| Compound | Space group | Theory | Volume per atom [Å³/atom] |
|---|---|---|---|
| SbTiV₂ | P4₂/mmc | SevenNet-0 (machine-learned potential) | 15.6 |
| Cu₄Nb₃ | I4/mmm | MS-B86bl | 14.5 |
| W2MoN5 | Cm | r2SCAN | 10.3 |
| Ca7YPd8 | Pmm2 | r2SCAN | 23.0 |